Task: estimate the RPBE result for La4N3F(201) (No. 65) (remark: on (201), next to La and N).
Answer: Ea(N2(g) dissociative adsorption, RPBE) 1.05 eV and DFT-RPBE transition state energy for dissociative chemisorption of N2 1.05 eV